| compound | symmetry | theory | remark | result |
|---|---|---|---|---|
| ZrSnTe4 | P2/m | LDA | - | volume of the unit cell 181.7 Å³; number of formula units Z 1; volume per atom 30.29 Å³ |
| LuGdO4 | Cm | r2SCAN | - | volume of the unit cell 154.4 Å³; number of atoms in the cell 12 |
| WNbMoAl | P4mm | optB88-vdW | - | volume of the unit cell 65.78 Å³; number of formula units Z 1 |
| LiLuMg18Se16S4 | P4/mmm | r2SCAN+rVV10 | - | volume of the unit cell 792.4 Å³; number of atoms in the cell 40 |
| Ag3F8 | P-1 | r2SCAN | - | volume of the unit cell (Z = 1) 168.6 Å³ |
| CdMgTe2 | P-4m2 | RPBE | - | volume of the unit cell (4 atoms) 148.4 Å³; volume per atom 37.09 Å³ |
| CdSn2IBr5 | Cm | rVV10 | - | volume of the unit cell (Z = 2) 611.8 Å³ |
| CAs2O5 | P2_12_12_1 | r2SCAN | - | volume of the unit cell (32 atoms) 552.0 Å³; volume per atom 17.25 Å³ |
| La4SnTe3 | I4/mmm | r2SCAN+rVV10 | - | volume of the unit cell 547.5 Å³; number of atoms in the cell 16; volume per atom 34.22 Å³ |
| GaIn3As2PSb | Pm | PET-OMat-S (machine-learned potential) | - | volume of the unit cell 232.5 Å³; number of formula units Z 1 |
| Cr3FeCo4 | P2/m | PBEsol | - | volume of the unit cell (Z = 2) 164.0 Å³ |
| La2Ir3AuGa4 | P-4m2 | r2SCAN | - | volume of the unit cell (10 atoms) 192.8 Å³ |
| Ga4SbAsBi2 | I-4 | WC | - | volume of the unit cell 463.6 Å³; number of atoms in the cell 16; volume per atom 28.98 Å³ |
| AlLa | Pm-3m | HSE03 | - | volume of the unit cell 55.02 Å³; number of formula units Z 1 |
| Cd2SeS | P3m1 | HSEsol | - | volume of the unit cell 105.0 Å³; number of formula units Z 1 |
| NiRhPd14 | Amm2 | r2SCAN | - | volume of the unit cell 472.0 Å³; number of formula units Z 2; volume per atom 14.75 Å³ |
| RbCu3Te3 | P63/m | r2SCAN | - | volume of the unit cell 365.3 Å³; number of formula units Z 2 |
| Rh7Al | Fm-3m | OFR2 | - | volume of the unit cell 432.3 Å³; number of atoms in the cell 32 |
| carbon dioxide phase III | - | HSE06+D3 | doubtful: two programs disagree under rVV10 | volume of the unit cell (Z = 4) 182.1 Å³ |
| weberite-type Y3TaO7 | C222_1 | HSE06 | - | volume of the unit cell 583.4 Å³; number of formula units Z 4 |
| manganese pyroantimonate | C2/m | r2SCAN+U | - | volume of the unit cell (22 atoms) 319.7 Å³; volume per atom 14.53 Å³ |
| Ti3Hg2B4 | P-3m1 | r2SCAN | - | volume of the unit cell 109.9 Å³; number of formula units Z 1; volume per atom 12.21 Å³ |
| Hf3ZrN4 | Pmmm | HSE06 | - | volume of the unit cell 93.06 Å³; number of atoms in the cell 8 |
| BaRu2O6 | P-31m | HSE06 | - | volume of the unit cell (Z = 1) 133.4 Å³; volume per atom 14.82 Å³ |
| Ni6Ga2Al5 | P4/mmm | r2SCAN | - | volume of the unit cell (13 atoms) 160.9 Å³ |
| Se | P3121 | LDA | - | volume of the unit cell 69.23 Å³; number of atoms in the cell 3 |
| La3NiAg | C2/m | r2SCAN | - | volume of the unit cell (20 atoms) 553.4 Å³ |
| Ag2CdSiS4 | Pc | r2SCAN | - | volume of the unit cell (Z = 2) 357.1 Å³; volume per atom 22.32 Å³ |
| kochkarite (PbBi4Te7) | P-3m1 | PBE+D3(BJ) | - | volume of the unit cell 403.2 Å³; number of formula units Z 1 |
| MgPd14In | P4/mmm | r2SCAN | - | volume of the unit cell 244.2 Å³; number of formula units Z 1; volume per atom 15.26 Å³ |
| Ba3Zn2Ge2 | Immm | PET-MAD-S 1.6 (machine-learned potential) | - | volume of the unit cell (14 atoms) 432.3 Å³; volume per atom 30.88 Å³ |
| BiSb5Te5Se | P3m1 | LDA | - | volume of the unit cell (12 atoms) 366.3 Å³ |